First-principles data

Within HSE06+SOC, PbS$_{3}$ [P2$_{1}$/m, No. 11] is found to have an intrinsic thermopower along the third most conductive direction at 300 K of -416 μV/K, an intrinsic thermopower along the third most conductive direction at 600 K of -70 μV/K and an intrinsic thermopower along the third most conductive direction at 900 K of 78 μV/K.
ThSiSe [I4/mmm, No. 139] was studied in HSE06+SOC, where its Seebeck coefficient S$_{a}$ of the undoped material at 300 K equals 23 μV/K and its Seebeck coefficient S$_{a}$ of the undoped material at 600 K equals 33 μV/K.
Ga$_{3}$PTe$_{3}$ [Cm, No. 8] was studied in HSE06+SOC, where its thermopower S (undoped, T = 300 K) equals -281 μV/K, its thermopower S (undoped, T = 600 K) equals -180 μV/K and its thermopower S (undoped, T = 900 K) equals -151 μV/K.
Zn2Si2As3P [C2] was studied in r²SCAN+SOC, where its Seebeck coefficient S of the undoped material in its most conductive direction at 900 K equals -2 μV/K, its undoped Seebeck coefficient along the second-best conducting direction at 900 K equals -107 μV/K and its intrinsic thermopower along the third most conductive direction at 900 K equals -82 μV/K.